{"compound": "tetragonal Al4FeV", "space_group": "P4/mmm", "method": "r2SCAN", "volume of the conventional unit cell [Å³]": 82.92, "number of atoms in the cell": 6}
{"compound": "rock-salt MgSe", "space_group": "Fm-3m", "method": "r2SCAN", "volume of the conventional unit cell [Å³]": 163.9, "number of formula units Z": 4}
{"compound": "tetragonal La2O5Sr3Te", "space_group": "P4/mmm", "method": "PBEsol", "volume of the conventional unit cell (Z = 1) [Å³]": 239.7}
{"compound": "monoclinic AgAl3", "space_group": "P21/m", "method": "r²SCAN+SOC", "volume of the conventional unit cell [Å³]": 130.0, "number of atoms in the cell": 8, "volume per atom [Å³]": 16.24}